When cubic perovskite NbSrO₃ is calculated with DFT-PBEsol, the conventional cell volume is 64.72 Å³, the number of formula units Z is 1 and the volume per atom is 12.94 Å³. When MgAgZn2 (Fm-3m) is calculated with DFT-PBEsol, the unit-cell volume (Z = 4) is 252.2 Å³ and the volume per atom is 15.76 Å³. When AlGa₃Li₂As₂Te₄ (Cm) is calculated with r2SCAN+rVV10, the cell volume is 622.6 Å³ and the number of formula units Z is 2. We ran DFT-PBE on bcc aluminum and found that its unit cell volume is 33.77 Å³ and its number of atoms in the cell is 2.